First-principles data

r²SCAN predicts that monoclinic Sb4AlN3As2 (space group Cm, #8) has a unit cell volume of 427.1 Å³, a number of atoms in the cell of 20 and a volume per atom of 21.35 Å³.
GFN1-xTB (tight binding) gives Pb4Te3Se (space group Pm-3m) a unit cell volume of 233.5 Å³, a number of formula units Z of 1 and a volume per atom of 29.19 Å³.
rVV10 gives trigonal GeBiSb3Te7 (space group P3m1, #156) a unit cell volume (12 atoms) of 402.2 Å³ and a volume per atom of 33.52 Å³.
GGA-PBEsol predicts that orthorhombic SiHfS4 (space group Cmmm, #65) has a unit cell volume of 231.0 Å³ and a number of atoms in the cell of 12.
HSE gives cubic BAs a unit cell volume of 108.6 Å³ and a number of atoms in the cell of 8.
r²SCAN gives trigonal CsLi3Cd2Se4 (space group P3m1, #156) a unit cell volume of 252.4 Å³ and a number of formula units Z of 1.
r²SCAN+rVV10 predicts that tetragonal HfCo2Cu (space group P4/mmm, #123) has a unit cell volume of 50.75 Å³ and a number of atoms in the cell of 4.
r²SCAN gives orthorhombic AgNO3 (space group Pnma, #62) a unit cell volume of 258.2 Å³ and a number of formula units Z of 4.
r²SCAN predicts that rhombohedral GdBe3As3 (space group R-3, #148) has a unit cell volume (hexagonal axes) of 762.3 Å³ and a number of atoms in the cell of 42.
r²SCAN gives HfPt2Sn (space group Fm-3m) a unit cell volume of 287.8 Å³ and a number of atoms in the cell of 16.
GGA-PBEsol predicts that tetragonal AgInSi (space group I4mm, #107) has a unit cell volume of 112.2 Å³ and a number of formula units Z of 2.
rev-vdW-DF2 predicts that monoclinic Cu3GeO4 (space group C2/m, #12) has a unit cell volume of 395.8 Å³ and a number of atoms in the cell of 32.
GGA-PBE predicts that monoclinic Si2GeSb4 (space group P21/m, #11) has a unit cell volume of 462.3 Å³ and a number of atoms in the cell of 14.
r²SCAN gives Cs2GeBrCl4I (space group I4mm) a unit cell volume (18 atoms) of 605.7 Å³.
LAK predicts that MgCdO2 (space group R-3m) has a unit cell volume (hexagonal axes) of 137.9 Å³, a number of formula units Z of 3 and a volume per atom of 11.49 Å³.
r²SCAN+U predicts that GaVO4 (space group Cmcm) has a unit cell volume of 275.0 Å³ and a number of formula units Z of 4.
r²SCAN gives cubic ScRhBi (space group F-43m, #216) a unit cell volume of 263.3 Å³ and a number of atoms in the cell of 12.
PET-MAD-S 1.6 (machine-learned potential) gives WVGeSi3 (space group Cm) a unit cell volume of 160.1 Å³ and a number of atoms in the cell of 12.
GFN1-xTB (tight binding) predicts that tetragonal ordered Si0.5Ge0.5 (space group I-4m2, #119) has a unit cell volume (12 atoms) of 276.7 Å³.
r²SCAN gives V2Cu3Ni3 (space group Pmmm) a unit cell volume (Z = 1) of 94.51 Å³ and a volume per atom of 11.81 Å³.
r²SCAN predicts that tetragonal InGa2AlP4 (space group I-42m, #121) has a unit cell volume of 345.5 Å³ and a number of formula units Z of 2.
r²SCAN predicts that tetragonal Ba4Nb4O11 (space group P4/mmm, #123) has a unit cell volume (19 atoms) of 275.5 Å³.
r²SCAN gives PdIr (space group R-3m) a unit cell volume (hexagonal axes) of 174.9 Å³ and a number of formula units Z of 6.
GGA-PBEsol predicts that tetragonal V3Si2 (space group P4/mbm, #127) has a unit cell volume of 128.1 Å³ and a number of formula units Z of 2.